We ran SevenNet-0 (machine-learned potential) on ZrTaW2C4 in P21/m and found that its unit cell volume (Z = 2) is 180.2 Å³.

When LiAl(SO4)2 in C2 is calculated with HSE06, the unit cell volume (24 atoms) is 365.8 Å³.

When rhombohedral SbSBr₃Cl₆ in R3̄m is calculated with r2SCAN+D4, the unit cell volume (hexagonal axes) is 1911 Å³ and the number of atoms in the cell is 66.

When ZrTi2N in Cmmm is calculated with PBEsol, the unit cell volume (Z = 2) is 117.8 Å³.

We ran r2SCAN on tetragonal strontium zinc bismuth fluoride (SrZnBiF) in P4/nmm and found that its unit cell volume is 182.3 Å³ and its number of atoms in the cell is 8.

When beta-NiAs₂ is calculated with r2SCAN, the unit cell volume is 97.46 Å³ and the number of atoms in the cell is 6.

When W in Im-3m is calculated with r2SCAN+rVV10, the unit cell volume is 31.32 Å³, the number of atoms in the cell is 2 and the volume per atom is 15.66 Å³.

When trigonal Ca-Mn-Bi compound CaMn₂Bi₂ in P3̄m1 is calculated with r2SCAN, the unit cell volume (5 atoms) is 140.9 Å³.

We ran r2SCAN on ScTi3Co3Pd9 in P-3m1 and found that its unit cell volume (16 atoms) is 229.8 Å³.

We ran PBEsol on trigonal ordered Ge₀.₈₇₅Sn₀.₁₂₅ in P3m1 and found that its unit cell volume (8 atoms) is 194.5 Å³ and its volume per atom is 24.32 Å³.

We ran PBEsol on 9R Li in R3̄m and found that its unit cell volume (hexagonal axes, 9 atoms) is 180.5 Å³.

We ran LDA on half-Heusler YPtBi and found that its unit cell volume is 289.4 Å³ and its number of formula units Z is 4.

We ran PBEsol on MgCuInS3 in Cm and found that its unit cell volume (12 atoms) is 256.2 Å³ and its volume per atom is 21.35 Å³.

We ran PET-OMAD-S (machine-learned potential) on monoclinic magnesium beryllium oxide (Mg₃BeO₄) in Cm and found that its unit cell volume is 169.3 Å³ and its number of formula units Z is 2.

We ran PW91 on layered LiRhO₂ in R3̄m and found that its unit cell volume (hexagonal axes, 12 atoms) is 116.2 Å³.

When Cu3Au-type PtNi₃ is calculated with PBEsol, the unit cell volume (Z = 1) is 46.68 Å³ and the volume per atom is 11.67 Å³.